| compound | space group | method | remark | result |
|---|---|---|---|---|
| SnSiO4 | Cmmm, no. 65 | DFT (LDA) | - | unit cell volume (12 atoms) 117.4 Å³ |
| B20 CoGe | P213 | DFT-PBEsol | - | unit cell volume (Z = 4) 96.18 Å³; volume per atom 12.02 Å³ |
| TlOsO4 | I41/a | DFT (r2SCAN) | - | unit cell volume 433.4 Å³; number of formula units Z 4 |
| Bi(IO3)(SO4) | P21/c | DFT (r2SCAN) | - | unit cell volume 530.4 Å³; number of formula units Z 4; volume per atom 13.26 Å³ |
| Cu2SnCl6 | R3, no. 146 | HSE06+D3(BJ) | - | unit cell volume (hexagonal axes, 27 atoms) 607.3 Å³; volume per atom 22.49 Å³ |
| BaAl2TiO6 | P4/mmm | PET-OMat-S (machine-learned potential) | - | unit cell volume 106.3 Å³; number of atoms in the cell 10 |
| wurtzite GaN | P63mc | DFT-PBE | - | unit cell volume (Z = 2) 47.62 Å³ |
| Zr4TeSSe6 | Pm, no. 6 | rev-vdW-DF2 | - | unit cell volume 312.8 Å³; number of atoms in the cell 12 |
| β-mercury sulfide | - | DFT (r2SCAN) | - | unit cell volume 209.4 Å³; number of atoms in the cell 8; volume per atom 26.17 Å³ |
| PbSn4Te5 | I4/mmm, no. 139 | r2SCAN+rVV10 | - | unit cell volume (20 atoms) 644.6 Å³ |
| tetragonal PbTiO3 | P4mm | DFT-PBE | doubtful: it relaxed to a cell whose proportions differ from the given one's by over 8% | unit cell volume (Z = 1) 70.20 Å³ |
| Ca2SnTiO6 | Pmm2, no. 25 | rigid-ion Morse (force field) | doubtful | unit cell volume (Z = 1) 121.9 Å³ |